Within r2SCAN meta-GGA, Bi₂ZnO₆ (P4₂/mnm, No. 136) (temperature: 300, grain: 50) is found to have a proportion of heat-carrying phonon scattering due to four-phonon interactions in an r2SCAN BTE calculation at 300 K of 7.3 %, a cutoff MFP giving half of the total lattice thermal conductivity at 300 K by the BTE with the r2SCAN meta-GGA of 31.7 nm and a bulk-normalised phonon thermal conductivity κph/κph,bulk at grain size d = 50 nm and T = 300 K (r2SCAN) of 58 %.

HfVO4 (P2/c) (temperature: 300) was studied in r2SCAN meta-GGA, where its proportion of heat-carrying phonon scattering due to four-phonon interactions in an r2SCAN BTE calculation at 300 K equals 3.2 % and its cutoff MFP giving half of the total lattice thermal conductivity at 300 K by the BTE with the r2SCAN meta-GGA equals 44.3 nm.

GeMoO₄ (C2/m, No. 12) (temperature: 300) was studied in r2SCAN meta-GGA, where its proportion of heat-carrying phonon scattering due to four-phonon interactions in an r2SCAN BTE calculation at 300 K equals 2.6 % and its cutoff MFP giving half of the total lattice thermal conductivity at 300 K by the BTE with the r2SCAN meta-GGA equals 71.3 nm.

Within r2SCAN+D4, YSbS3 (P21/m) is found to have a proportion of heat-carrying phonon scattering due to four-phonon interactions in an r2SCAN BTE calculation at 300 K of 4.0 %, a cutoff MFP giving half of the total lattice thermal conductivity at 300 K by the BTE with the r2SCAN meta-GGA of 17.1 nm, an isotopically pure average lattice thermal conductivity at 300 K (r2SCAN, BTE) of 2.73 W/m-K and a maximum over directions of the lattice thermal conductivity (LTC) at 300 K using r²SCAN with a dispersion correction of 5.1 W/m-K.